Calculated properties

* BaZnGeSe4 in Ama2, at 600 K: r2SCAN+rVV10 ω at 50% κph accumulation 30 1/cm, ω at 90% κph accumulation 88 1/cm